Q: What does MACE-MPA-0 (machine-learned potential) give for BaLaNO (R3m)?
A: The lowest optical phonon frequency at Γ (imaginary shown as negative) is 54.15 cm⁻¹.